Simulation summary

Compound & Space group & Theory & Remark & Result \\
\hline
(010)-oriented BiIn$_{2}$Te$_{3}$ surface & Immm, orthorhombic & r²SCAN+rVV10 & - & WF 4.31 eV \\
Sc6SbSe3 & P21/m & DFT (r2SCAN) & metallic, and in good metals electrons carry most of the heat & B/G 2.07; longitudinal wave velocity 4.95 km/s; transverse sound velocity 2.69 km/s; Debye-averaged speed of sound 3.00 km/s; Θ$_{D}$ 317 K; minimal lattice thermal conductivity (k$_{min}$) 0.72 W/m-K \\